First-principles data

r2SCAN meta-GGA predicts that TaTlLi2S4 (I-42m) has an energy above the convex hull of 34 meV/atom, an energy of cohesion of 4.29 eV/atom, a mass per unit volume of 4.58 g/cc and a heat of formation with spin-orbit effects included of -1.143 eV/atom.
HSE06 hybrid DFT gives Os2KO6 (P-1) a maximum absolute site-projected moment within Os spheres of 0.78 μB.
r2SCAN meta-GGA gives PtRhFe2 (Cmmm) a 44 component of the elastic stiffness tensor in Voigt notation of 132 GPa, a 55 component of the elastic stiffness tensor in Voigt notation of 69.7 GPa and a 66 component of the elastic stiffness tensor in Voigt notation of 133 GPa.
r2SCAN meta-GGA predicts that UPaCsO6 (Imma) has an electron effective mass m* of 29.00 m_e.
r2SCAN meta-GGA gives Sc2Te (I4/mmm) a 11 component of the elastic stiffness tensor in Voigt notation of 114 GPa, a 12 component of the elastic stiffness tensor in Voigt notation of 58.8 GPa, a 13 component of the elastic stiffness tensor in Voigt notation of 46.8 GPa, a 33 component of the elastic stiffness tensor in Voigt notation of 141 GPa, a 44 component of the elastic stiffness tensor in Voigt notation of 39.9 GPa and a 66 component of the elastic stiffness tensor in Voigt notation of 72.9 GPa.
CHGNet 0.3.0 (machine-learned potential) gives Pt2Te (P63/mmc) (+3% uniaxial strain along [1-100]) a wavenumber of the lowest-lying optical phonon at the Brillouin zone centre (negative if imaginary) of 54.35 cm⁻¹.
GGA-PBEsol gives Co3NiHf8 (P4/mmm) (+2.25% biaxial strain in the (001) plane, other dimensions held) a magnetization M of 0.10 Bohr magnetons per atom.
r2SCAN meta-GGA predicts that Sn3Pd12Sc (P4/mmm) has an average QTAIM charge of Sc of 1.67 e, an average QTAIM charge of Pd of -0.36 e and an average QTAIM charge of Sn of 0.88 e.
r2SCAN meta-GGA predicts that AlZn2Cu (Pmm2) has an energy relative to competing phases of 74 meV/atom, an energy of cohesion of 2.66 eV/atom and a N(E_F) of 0.22 per eV per atom.
r2SCAN meta-GGA gives Ga4Sc4Y5 (I4/m) a mean Y Bader volume of 20.6 Å³, a mean Sc Bader volume of 15.9 Å³ and a mean Ga Bader volume of 37.6 Å³.
AM05 gives Ba2HFCl2 (P-4m2) (on the lattice of Sr2HFCl2) an orientationally averaged electronic relative permittivity ε_r,∞ of 3.683, a direction-averaged n(0) of 1.919 and a birefringence n_∥ − n_⊥ relative to the optic axis of 0.004.
r2SCAN meta-GGA gives In8Ni6Mg (R-3) an electronic density of states at the Fermi level N(E_F) of 0.33 per eV per atom.
r2SCAN+rVV10 predicts that GdKGeS4 (P2_1) has a magnetization M of 0.00 Bohr magnetons per atom.
r2SCAN meta-GGA predicts that AlPd6Ba2Ge (C2/m) has an ε_2^inter(3 eV) of 10 and an ε_2^inter(5 eV) of 4.4.
r2SCAN meta-GGA gives Ag2Cu2TeO6 (C2/m) (at 300 K) a lattice thermal conductivity along the a axis of 4.2 W/m-K, a lattice contribution to the b-axis thermal conductivity of 6.7 W/m-K and a c-axis lattice thermal conductivity of 6.4 W/m-K.
r2SCAN with HSE06 band edges predicts that F on O's site in SrCrO4 (I41/a) (in the growth that favours it most) (remark: further charges may be stable) has a defect formation energy at mid-gap of 0.71 eV.
r2SCAN+SOC predicts that CuAl2-type In2Ag (+0.75% uniaxial strain along [001]) has a DOS near E_F (about ±0.2 eV) of 0.376 states/eV per atom.
r2SCAN meta-GGA predicts that a (010) slab of CuYLaSi3 (Fmmm) (top layer LaY, then CuSi3 and, on the other side, top layer CuSi3, then LaY) has an average surface energy of the two slab faces of 1.67 J/m² and a directionally averaged mean tensile surface stress f of 0.4 N/m.
r2SCAN meta-GGA gives NiCo (I4_1/amd) a bulk resistivity times mean free path along the axis where the product is largest of 6.86 ×10⁻¹⁶ Ω m² and a spin polarisation of the current of 49 %.
r2SCAN meta-GGA gives Ir2Ru (Immm) a bare Drude plasma energy of 9.23 eV, a smallest principal value of unscreened ħω_p of 8.95 eV, a plasmonic figure of merit −ε′/ε″ at 633 nm of 0.58, an absorptance averaged over the solar spectrum in the opaque limit of 21 %, a visible light transmittance of a 10 nm film of 8 % and a hyperbolic bandwidth of 0.00 eV.
HSE06 hybrid DFT gives Ga on In's site next to a vacancy of In in bixbyite In2O3 (Ia-3) a complex binding energy ((Ga_In–V_In)^{0} from Ga_In^{0} + V_In^{0}, positive means attraction) of 0.42 eV, a complex binding energy ((Ga_In–V_In)^{-} from Ga_In^{0} + V_In^{-}, positive means attraction) of 0.35 eV and a complex binding energy ((Ga_In–V_In)^{3-} from Ga_In^{0} + V_In^{3-}, positive means attraction) of 0.01 eV.
r2SCAN meta-GGA predicts that NaInPO4F (C2/c) has a magnitude of e²qQ/h at the In site of 146 MHz, a highest-frequency In NQR line of 24.0 MHz, a zz component of the P electric-field-gradient tensor in its principal axis system of -0.57 ×10²¹ V/m², an electric field gradient asymmetry η at the phosphorus nucleus of 0.35, a zz component of the F electric-field-gradient tensor in its principal axis system of 9.24 ×10²¹ V/m² and an electric field gradient asymmetry η at the fluorine nucleus of 0.54.
HSE06 + spin-orbit coupling predicts that electrons in Y2RhSbO7 (Imma) has a thermopower at 600 K for a doping level of 1e+18 cm⁻³ of -547 μV/K, a thermopower at 600 K for a doping level of 1e+19 cm⁻³ of -351 μV/K, a thermopower at 600 K for a doping level of 1e+20 cm⁻³ of -172 μV/K and a thermopower at 600 K for a doping level of 1e+21 cm⁻³ of -75 μV/K.
r2SCAN meta-GGA predicts that FeMn2 (I4/mmm) has an ε_2^inter(0.5 eV) of 53, an ε_2^inter(0.75 eV) of 41, an ε_2^inter(1 eV) of 46, an ε_2^inter(1.25 eV) of 36, an ε_2^inter(1.5 eV) of 39 and an ε_2^inter(2 eV) of 16.
HSE06 hybrid DFT predicts that Sn5S6 (C2/m) has a calculated minimum direct band gap of 0.98 eV and a calculated band gap with SOC of 0.72 eV.
r2SCAN meta-GGA gives AlGaCo2 (P4/mmm) a bulk resistivity times mean free path along the axis where the product is largest of 21.1 ×10⁻¹⁶ Ω m².
r2SCAN+rVV10 predicts that alpha-divanadium pentoxide has an a-axis thermal pressure coefficient at 300 K of 0.98 MPa/K, a b-axis thermal pressure coefficient at 300 K of 1.3 MPa/K and a compressive thermal stress along c per unit temperature rise in a fixed cell at 300 K of 1.7 MPa/K.
r2SCAN meta-GGA predicts that Ba2CuP2O8 (C2/m) has a root-mean-square displacement of barium atoms along a at 298 K of 0.086 angstrom, an rms displacement of Ba along the b axis at 298 K of 0.093 angstrom, a root mean square atomic displacement (Ba, ∥ c, 298 K) of 0.092 angstrom, a root-mean-square displacement of copper atoms along a at 298 K of 0.085 angstrom, an rms displacement of Cu along the b axis at 298 K of 0.072 angstrom and a root mean square atomic displacement (Cu, ∥ c, 298 K) of 0.097 angstrom.
GGA-PBEsol predicts that TiSi2-type Al2Ru (+1.5% uniaxial strain along [010]) (remark: without LO-TO splitting) has a highest Γ-point phonon frequency of 472 cm⁻¹.
r2SCAN+rVV10 gives Bi2BaSb (C2/m) a bare Drude plasma energy of 4.50 eV, a smallest principal value of unscreened ħω_p of 1.83 eV, a lowest-energy plasmon of 11.49 eV, a plasmonic figure of merit −ε′/ε″ at 633 nm of 0.18, an absorptance averaged over the solar spectrum in the opaque limit of 43 % and a visible light transmittance of a 10 nm film of 24 %.
DFT-LDA predicts that B3 beryllium telluride has an electron effective mass m* of 0.35 m_e.
r2SCAN meta-GGA gives AlEr (Pbcm) a N_5d(E_F) of Er in states/(eV·Er atom) of 0.84 and a N_3p(E_F) of Al in states/(eV·Al atom) of 0.24.